First-principles data

According to GFN1-xTB (tight binding), NbW₃S₆Se₂ (P3m1) has a volume of the unit cell of 206.8 Å³ and a number of atoms in the cell of 12. At the DFT-HSE06 level, PbNb₆S₁₆ (Amm2) shows a volume of the unit cell (Z = 2) of 1046 Å³.